Calculated properties

Crystal & Case & Theory & Remark & Result \\
\hline
P6/mmm ScB2(0001) on 4H SiC(0001)A, fit 2 & - & r²SCAN+rVV10 with HSE06 band edges & this method failed a lab check: a barrier's change between two metals on one substrate & n-SBH 1.69 eV; p-SBH 1.45 eV \\
a-Hf$_{0.9}$Si$_{0.1}$O$_{2}$/4H-SiC gate stack & - & r²SCAN with hybrid band edges & a learned potential made the glass; this method failed a lab check: barrier for electrons & electron injection barrier 1.10 eV \\
Si(111)/NiSi(101) heterointerface with As atoms occupying Si sites & 2D concentration of 1.95×10¹⁴ atoms per cm² & HSE06 & a lone dopant may differ; an idealized interface; the same calculation in r2SCAN failed its lab check & n-type Schottky barrier height 0.62 eV; Schottky barrier height for holes 0.54 eV \\
Si (100) contacted by TiAl & - & r²SCAN with HSE06 band edges & this method failed a lab check: a barrier's change between two nitrides or other such compounds on Si or Ge & n-SBH 0.296 eV; p-SBH 0.823 eV \\
Im-3m Ta(100) on R-3m AgScO2(01-12) & - & r²SCAN+rVV10 with HSE06 band edges & this method failed a lab check: a barrier's change between two metals on one substrate & n-SBH 0.30 eV; p-SBH 3.22 eV \\
Fe$_{3}$Si (110) [Fm$\bar{3}$m]/AlGaAs$_{2}$ (100) [P$\bar{4}$m2] [zincblende (110)] & - & r²SCAN+rVV10 with HSE06 band edges & this method failed a lab check: a barrier's change between two metals on one substrate & n-SBH 0.50 eV; p-SBH 1.25 eV \\
AlGaSb$_{2}$ (110) contacted by Nb$_{3}$Sb & - & r²SCAN with HSE06 band edges & this method failed its lab check & n-SBH 0.63 eV; p-SBH 0.22 eV \\
SiGe (110) contacted by Ni & - & r²SCAN with HSE06 band edges & - & n-SBH 0.636 eV; p-SBH 0.398 eV \\
ML PtTe$_{2}$ in contact with Pb (111) & - & r²SCAN+rVV10 with HSE06 band edges & this method failed a lab check: a barrier's change between two contacts, against spectra & n-SBH 0.615 eV; p-SBH 0.0361 eV \\
WN (10$\bar{1}$0) [P$\bar{6}$m2]/ZrSiO$_{4}$ (110) [I4$_{1}$/amd] & - & r²SCAN+rVV10 with HSE06 band edges & this method failed a lab check: a barrier's change between two metals on one substrate & n-SBH 2.20 eV; p-SBH 4.29 eV \\
Ta on InGaAs2(001) & - & r²SCAN with HSE06 band edges & this method failed a lab check: a barrier's change between two contacts on one III–V crystal; this method failed a lab check: a barrier's change between two nitrides or other such compounds on Si or Ge & n-SBH -0.0276 eV; p-SBH 0.547 eV \\
AlN (0001) contacted by Zr$_{5}$Si$_{3}$ & - & r²SCAN with HSE06 band edges & this method failed its lab check & n-SBH 2.05 eV; p-SBH 3.56 eV \\
ML ZrSe$_{2}$ in contact with Cu (100) & - & r²SCAN+rVV10 with HSE06 band edges & this method failed a lab check: a barrier's change between two contacts, against spectra & n-SBH 0.261 eV; p-SBH 0.781 eV \\
C49-TiSi2 on AlGaSb2(110) & - & r²SCAN with HSE06 band edges & this method failed a lab check: a barrier's change between two contacts on one III–V crystal; this method failed a lab check: a barrier's change between two nitrides or other such compounds on Si or Ge & n-SBH 0.416 eV; p-SBH 0.432 eV \\
SmRh (110) [Pm$\bar{3}$m]/RbH (110) [Fm$\bar{3}$m] & - & r²SCAN+rVV10 with HSE06 band edges & this method failed a lab check: a barrier's change between two metals on one substrate; 4f levels left out & n-SBH 0.62 eV; p-SBH 3.28 eV \\
TbAs (100) [Fm$\bar{3}$m]/GaN (110) [F$\bar{4}$3m] & - & r²SCAN+rVV10 with HSE06 band edges & this method failed a lab check: a barrier's change between two metals on one substrate; 4f levels left out & n-SBH 0.91 eV; p-SBH 2.09 eV \\